Computed values

- Ba1 Cl3 O3 Re1 [R3]: r2SCAN+rVV10 ΔE_f -2.00 eV/atom